Simulation summary

1. SrCaSi$_{4}$ (space group P2/c, monoclinic): PET-OMAD-S (machine-learned potential) unit-cell volume 252.1 Å³, number of formula units Z 2
2. Ta$_{5}$Mo$_{3}$ (space group P4/mmm, tetragonal): HSE06 unit-cell volume (Z = 1) 135.6 Å³
3. Ca$_{2}$Rh$_{6}$B$_{3}$ (space group P$\bar{6}$m2, hexagonal): r²SCAN unit-cell volume (Z = 1) 151.4 Å³, volume per atom 13.76 Å³
4. PtS (space group R$\bar{3}$m, rhombohedral): optB86b-vdW unit-cell volume (hexagonal axes, Z = 6) 213.5 Å³, volume per atom 17.79 Å³
5. vacancy-ordered double perovskite Cs$_{2}$HfBr$_{6}$ (space group Fm$\bar{3}$m, cubic): PET-OMAD-S (machine-learned potential) unit-cell volume 1253 Å³, number of atoms in the cell 36, volume per atom 34.81 Å³
6. ZnGaTiN3 (space group P21): r²SCAN unit-cell volume 282.5 Å³, number of atoms in the cell 24, volume per atom 11.77 Å³
7. LiBi (space group P4/mmm, tetragonal): r²SCAN unit-cell volume (2 atoms) 48.05 Å³
8. HfTiCu (space group P4/mmm, tetragonal): PBEsol unit-cell volume (Z = 2) 98.77 Å³, volume per atom 16.46 Å³
9. NbCrSi (space group P-62m): PBE unit-cell volume (Z = 3) 126.5 Å³
10. CsAg$_{2}$RhF$_{6}$ (space group R$\bar{3}$, rhombohedral): r²SCAN unit-cell volume (hexagonal axes, 30 atoms) 529.7 Å³
11. YPt$_{3}$Al$_{5}$ (space group Pnma, orthorhombic): r²SCAN unit-cell volume 612.0 Å³, number of atoms in the cell 36, volume per atom 17.00 Å³
12. In$_{2}$SSe$_{2}$ (space group P3m1, trigonal): PBE+D3(BJ) unit-cell volume 122.5 Å³, number of atoms in the cell 5, volume per atom 24.50 Å³
13. hexagonal close-packed Zr: ADP (force field) unit-cell volume 46.29 Å³, number of atoms in the cell 2, volume per atom 23.15 Å³
14. 211 MAX phase Zr$_{2}$CAl: PET-OMAD-S (machine-learned potential) unit-cell volume 135.2 Å³, number of formula units Z 2
15. NiWSe$_{4}$ (space group P2/c, monoclinic): PBEsol unit-cell volume (Z = 2) 221.5 Å³
16. Ba$_{4}$Ga$_{4}$SnSe$_{12}$ (space group P$\bar{4}$2$_{1}$c, tetragonal): PBE unit-cell volume (42 atoms) 1270 Å³
17. Cs$_{2}$KAlH$_{6}$ (space group Fm$\bar{3}$m, cubic): r²SCAN unit-cell volume (Z = 4) 691.4 Å³, volume per atom 17.28 Å³
18. Li2Y2CdTe5 (space group R3m): HSE06 unit-cell volume (hexagonal axes, Z = 3) 970.5 Å³, volume per atom 32.35 Å³
19. B20 CoGe: r²SCAN unit-cell volume (Z = 4) 96.06 Å³, volume per atom 12.01 Å³
20. MnSn4Se5 (space group I4): PBEsol unit-cell volume 501.2 Å³, number of formula units Z 2
21. AlSnF$_{5}$ (space group C2/m, monoclinic): r²SCAN unit-cell volume (28 atoms) 384.4 Å³
22. Pt$_{4}$Si$_{3}$Ge$_{5}$ (space group P$\bar{4}$3m, cubic): TPSS unit-cell volume 211.3 Å³, number of formula units Z 1, volume per atom 17.61 Å³
23. Ba$_{2}$SrSc (space group P4mm, tetragonal): PET-MAD-S 1.6 (machine-learned potential) unit-cell volume (4 atoms) 193.5 Å³
24. Pd$_{2}$AuIn (space group P4/mmm, tetragonal): HSE06 unit-cell volume 66.56 Å³, number of formula units Z 1
25. In$_{2}$Se$_{5}$ (space group P2$_{1}$2$_{1}$2$_{1}$, orthorhombic): r2SCAN+D4 unit-cell volume 812.8 Å³, number of formula units Z 4
26. AgAu(SeO$_{4}$)$_{2}$ (space group P$\bar{1}$, triclinic): r2SCAN+rVV10 unit-cell volume (Z = 1) 162.2 Å³
27. Ba$_{2}$Au$_{3}$Ga (space group Pmm2, orthorhombic): r²SCAN unit-cell volume 169.2 Å³, number of formula units Z 1
28. K2AlH5 (space group P4/mmm): HSE06 unit-cell volume 124.2 Å³, number of formula units Z 1, volume per atom 15.52 Å³
29. HfTi$_{3}$CN$_{3}$ (space group Pm$\bar{3}$m, cubic): BEEF-vdW unit-cell volume 82.89 Å³, number of formula units Z 1
30. HfSSe (space group P3m1, trigonal): rev-vdW-DF2 unit-cell volume (Z = 1) 70.19 Å³, volume per atom 23.40 Å³
31. Sr$_{2}$GaSiP (space group P2$_{1}$/m, monoclinic): PET-OMat-S (machine-learned potential) unit-cell volume (10 atoms) 284.5 Å³, volume per atom 28.45 Å³
32. Ba$_{2}$TiSnS$_{6}$ (space group R$\bar{3}$, rhombohedral): r²SCAN unit-cell volume (hexagonal axes) 716.1 Å³, number of atoms in the cell 30